Compound, Symmetry, System, Method, Remark, Valence band maximum below the vacuum level [eV]
Bi4Ge3O12, I-43d, "(110) surface, ending in O over half a plane of Bi, O and Ge, from the bulk band edges", r²SCAN, -, 6.82
ordered ZnTe0.2Se0.8 (001) surface, I-4m2, "terminated by half a layer of Zn, with Se, Zn and Te beneath, from the bulk band edges", r²SCAN, -, 5.39
C8H8DyNO9 (100) surface, P-1, "terminated by H (out of HO), with H, H, O (out of HO) and CH beneath, from the bulk band edges", r²SCAN+rVV10, 4f levels left out, 5.73
Ba2TeF2, I4/mmm, "(101) surface, ending in Ba over F, from the bulk band edges", r²SCAN+rVV10, -, 2.64
Ba3Al2P4 (barium aluminum phosphide), Pnma, "(001) slab, P-terminated, with 2 Al beneath, from the bulk band edges", r²SCAN+rVV10, -, 5.01
CsMo3S3 (cesium molybdenum sulfide), P6_3/m, "(0001) slab, slab thickness = 4.4 Å", HSE, -, 4.42
Mn2FeWO6 (manganese iron tungsten oxide), P1, "(001) slab, Fe-terminated, with 3 O beneath, from the bulk band edges", r²SCAN+U, -, 4.84
Cs2Al2O(PO4)2, P-1, "(1-10) surface, ending in O over Cs and P, from the bulk band edges", r²SCAN, -, 7.15
vanadium pentoxide (V2O5), P2_1/c, (11-2) slab, r²SCAN, -, 8.68
Ca2Pt3O8, R-3m, "(0001) surface, ending in Ca over 3 O, from the bulk band edges", r²SCAN, -, 3.13
NiC6N2H4Br2, Pmc21, "(100) surface, ending in half a plane of Br over NiC6N2H4, from the bulk band edges", HSE, -, 7.10
YAl3Cl12 (yttrium aluminum chloride), P3_112, "(10-10) slab, terminated by 2 Cl, with 2 Cl (out of YCl2), 2 Al, 2 Cl, 2 Cl, 2 Cl and Y2Cl6 beneath, from the bulk band edges", HSE, -, 9.33
NaYCd2S4 (sodium yttrium cadmium sulfide), P-3m1, (0001) slab, r²SCAN, -, 3.57
AsRhTe (010) surface, Pca2_1, slab thickness = 12.3 Å, HSE, -, 5.21
palladium diphosphide (PdP2), C2/c, "(110) slab, terminated by half a layer of P, with Pd beneath, from the bulk band edges", r²SCAN, -, 4.74
double perovskite IrLa2O6Zn (11-3) surface, -, "O-terminated, with 3 O beneath, from the bulk band edges", HSE, -, 5.53
Ba7SrTi8O24 (barium strontium titanium oxide), I4mm, "(100) slab, Ba7SrO8-terminated, with Ti8O16 beneath, from the bulk band edges", HSE, -, 3.70
MgNiO2 (magnesium nickel oxide), P4/mmm, "(110) slab, MgNiO2-terminated, with MgNiO2 beneath, from the bulk band edges", r²SCAN+U, -, 5.17
C8H8Cu2N8 (011) surface, P2_1/c, "terminated by Cu (out of Cu2C2N), with C, N, N2H, H, CuC2N (out of Cu2C2N) and N beneath, from the bulk band edges", HSE, -, 5.94
La2OS2, -, "(010) slab, thickness t ≈ 8 Å (ordered-cell indices), Se substitution at the outermost S sites", DFT-LDA, -, 4.83
NaTb(SO4)2·H2O, P3121, "(10-10) surface, ending in O over 3 O, from the bulk band edges", HSE, 4f levels left out, 8.93
SrMgAsF, P4/nmm, "(101) surface, ending in As over MgF, from the bulk band edges", r²SCAN, -, 5.11
BeAlF5 (beryllium aluminum fluoride), P4/n, (001) slab, r²SCAN, -, 8.70
HgGa4Sb4Te, R3m, "(0001) surface, ending in half a plane of Hg over Sb, from the bulk band edges", HSE, -, 4.51